[DFT-PBE] orthorhombic cadmium zinc tin antimonide CdZnSn₂Sb₄ in Aem2, No. 39: cell volume (32 atoms) = 1105 Å³
[DFT-r2SCAN] cubic strontium lanthanum iron oxide Sr₂LaFeO₆ in Fm-3m, No. 225 (remark: not the ground state): cell volume = 565.8 Å³, number of formula units Z = 4, volume per atom = 14.14 Å³
[r2SCAN+rVV10] monoclinic Cs₄ZnBeSn₂Te₈ in Cc, No. 9: cell volume (64 atoms) = 2548 Å³
[DFT-PBEsol] tetragonal Pu-Ga compound PuGa in I4/mmm, No. 139: cell volume = 323.8 Å³, number of formula units Z = 8, volume per atom = 20.24 Å³
[r2SCAN+rVV10] triclinic niobium rhenium oxide NbReO₆ in P1, No. 1: cell volume = 104.6 Å³, number of atoms in the cell = 8
[DFT-r2SCAN] monoclinic silicon(IV) oxide in P2₁, No. 4: cell volume (Z = 6) = 292.7 Å³
[DFT-r2SCAN] monoclinic NaYMgWO₆ in Pc, No. 7: cell volume (Z = 2) = 227.2 Å³
[DFT-PBEsol] orthorhombic Rb₂K₂Zn₂SnSi in Amm2, No. 38: cell volume = 541.6 Å³, number of atoms in the cell = 16, volume per atom = 33.85 Å³
[HSE06+D3] monoclinic gallium aluminum telluride GaAl₂Te₃ in C2/m, No. 12: cell volume (24 atoms) = 756.7 Å³, volume per atom = 31.53 Å³
[DFT (LDA)] GeClBr in Pmn21: cell volume = 156.9 Å³, number of formula units Z = 2
[HSE06+D3] tetragonal vanadium(IV) oxyfluoride in P4mm, No. 99: cell volume (4 atoms) = 54.40 Å³
[DFT-r2SCAN] rock-salt columbium carbide: cell volume (Z = 4) = 90.00 Å³, volume per atom = 11.25 Å³